First-principles data

hybrid DFT (HSE06) run on melt-quenched amorphous Si-N-O (40 at.% N and 20 at.% O, balance Si), Fe on the Si site (Fe_Si) (remark: this method missed its lab check in oxides; a learned potential made the glass) finished: site-to-site standard deviation of the vertical transition level (0 → -1) relative to the valence band maximum = 0.33 eV, site-to-site standard deviation of the vertical transition level (-1 → -2) relative to the valence band maximum = 0.46 eV, site-to-site standard deviation of the vertical transition level (-2 → -1) relative to the valence band maximum = 0.61 eV
DFT (PBEsol) run on AlGa2AuSb4 (space group C2/m) finished: near-Fermi-level density of states (DOS, window half-width ≈ 0.2 eV) = 0.484 states/eV per atom, isotropic shear modulus μ (Hill approximation) = 13.16 GPa, aggregate Young's modulus Y (VRH) = 36.89 GPa, Poisson's ratio (Voigt–Reuss–Hill average) = 0.401, longitudinal wave velocity of the polycrystalline aggregate = 3.261 km s⁻¹, S-wave velocity of the polycrystalline material = 1.324 km s⁻¹
r2SCAN with HSE06 band edges run on Cu3Ag3P2S8 (space group P1), F on the S site (F_S), site 1a: 0.4 0.5 0.78 finished: transition level ε(-1/+1) measured from the VBM = 1.25 eV, transition level ε(-1/+1) measured down from the CBM = 1.08 eV
r2SCAN+rVV10 run on Bi3YLa2 (space group I4/mmm) finished: density of states at the Fermi level = 0.099 per eV per atom
r2SCAN+rVV10 run on Bi4Pt4Ba3 (space group Immm) finished: E_form = -0.75 eV per atom
r2SCAN+rVV10 run on GaY6Te3Se2 (space group C2/m) finished: theoretical band gap Eg = 0.00 eV
DFT (PBEsol) run on InLiSi2O6 pyroxene, Al on the Si site (Al_Si), 1 of 8 replaced (remark: doubtful) finished: energy of substitution = 2.64 eV
derived from AMSET without the carriers' screening of phonons (r2SCAN's bands fitted to HSE06's, with spin-orbit coupling), and from the phonons' Boltzmann equation (r2SCAN+rVV10) run on ordered Hg0.125Cd0.875Te (space group F-43m) finished: ZT_max (n-type, T = 600 K, κph scaled from 300 K) = 0.292
DFT (r2SCAN) run on InEu (space group P4/mmm) finished: compression modulus = 37 GPa
r2SCAN+U run on huntite-type YCr3B4O12 finished: average spin moment per Cr atom including induced moments = 3 μB
DFT (r2SCAN) run on Zr3O3N2 (space group Cmcm), (023) face finished: E_surf = 1.18 J/m^2
r2SCAN + SOC run on LiInO2 (space group I41/amd), electrons finished: Seebeck coefficient S at T = 900 K and doping concentration 1e+18 cm⁻³ = -486 μV/K, Seebeck coefficient S at T = 900 K and doping concentration 1e+19 cm⁻³ = -290 μV/K, Seebeck coefficient S at T = 900 K and doping concentration 1e+20 cm⁻³ = -120 μV/K
r2SCAN+rVV10 run on cubic V3Si(100) with an orthorhombic NiSi(001) overlayer finished: work of interfacial separation = 3.90 J/m^2, minimum distance across the interface d_min = 2.35 Å, contact potential across the interface = 0.25 eV
DFT (r2SCAN) run on ordered BaMg2In1.5Al0.5 (space group P-4m2) finished: theoretical band gap Eg = 0.00 eV
r2SCAN+U run on ilmenite-type NiMnO3 (space group R-3) finished: slope of Eg versus pressure = 9.1 meV/GPa, theoretical band gap volume deformation potential = -1.86 eV, theoretical change in the smallest direct energy gap per unit volumetric strain = -3.06 eV, fractional change in magnetic moment per fractional change in volume = 0.52, bulk modulus of elasticity = 206 GPa
DFT (r2SCAN) run on ZnIrCa (space group Imma) finished: PDOS(EF) of calcium 3d orbitals per eV per atom of Ca = 0.29, PDOS(EF) of iridium 5d orbitals per eV per atom of Ir = 1.02, PDOS(EF) of zinc 3d orbitals per eV per atom of Zn = 0.019
r2SCAN+rVV10 run on tetragonal SnO2(100) with a rhombohedral Ba2PCl(0001) overlayer, fit 2 finished: work of interfacial separation = 0.833 J/m^2, minimum distance across the interface d_min = 2.56 Å, interface dipole Δ = -2.00 eV
HSE06+D3 run on BiScTe3 (space group R3m) finished: theoretical band gap Eg = 0.74 eV
r2SCAN+rVV10 run on Cu3Rh2 (space group I4/mmm) (remark: doubtful: it includes the strain energy of another functional's geometry) finished: E_form = 0.10 eV per atom
DFT (r2SCAN) run on Ca5PtAu4 (space group P4/mmm) finished: average Ca Bader charge = 1.38 e, average Pt Bader charge = -1.53 e, average Au Bader charge = -1.35 e
DFT (r2SCAN) run on Co4ZrHf2Si4 (space group Immm) (remark: metallic, and in good metals electrons carry most of the heat) finished: K/μ = 1.50, longitudinal sound velocity = 6.37 km s⁻¹, shear sound velocity = 3.78 km s⁻¹, mean sound velocity vm = 4.18 km s⁻¹, θD = 519 K, minimal lattice thermal conductivity (k_min) = 1.3 W m-1 K-1
r2SCAN+rVV10 run on ordered W0.75Mo0.25SeS (space group P3m1) finished: electron effective mass in the ab plane = 0.43 mₑ
HSE06+D3(BJ) run on AgZnCl3 (space group Cmc21) finished: lowest ω_opt(Γ) (< 0 if imaginary) = 17.60 1/cm
r2SCAN+U run on VScF6 (space group Fm-3m) finished: net magnetic moment μ = 0.00 Bohr magnetons per atom
DFT (r2SCAN) run on Zn6La2Ge3 (space group P-62m), dilute B on the Ge site (B_Ge) (remark: with a chemical potential of -0.32 eV for the replaced atom) finished: solution energy relative to the elemental solute = 0.97 eV
DFT (PBE) run on Fe2P-type Pt2Ge finished: E_form = -0.35 eV per atom
r2SCAN+rVV10 run on RbGdSe2 (space group R-3m) finished: electron DOS effective mass = 1.1 mₑ, effective density of states for electrons at T = 300 K = 2.9e+19 cm^-3, ΔE to next CB (same spin) = 0.26 eV, hole effective mass = 0.82 mₑ, DOS effective mass m*_DOS (holes) = 1.5 mₑ, effective DOS Nv (T = 300 K) = 4.6e+19 cm^-3
DFT (r2SCAN) run on ZrSc2P3 (space group Pnma) finished: resistivity × MFP, worst axis = 24.9 ×10⁻¹⁶ Ω m²
r2SCAN+rVV10 run on CuMg2N2 (space group C2/m) finished: E_form = -0.45 eV per atom
DFT (r2SCAN) run on ZnPd2Ni (space group Fm-3m) finished: max. atomic moment = 0.90 μB, μ0M = 0.20 T, abs(P(EF)) = 77 %, energy of the lowest non-ferromagnetic order relative to the ferromagnetic state = 13 meV per magnetic atom
DFT (r2SCAN) run on trigonal BaSi2 (space group P-3m1) finished: lowest ω_opt(Γ) (< 0 if imaginary) = 138.5 1/cm
DFT (r2SCAN) run on InBa2F8 (space group C2/m) finished: shortest F–F bond length = 1.94 Å, shortest In–F bond length = 2.04 Å, shortest Ba–F bond length = 2.65 Å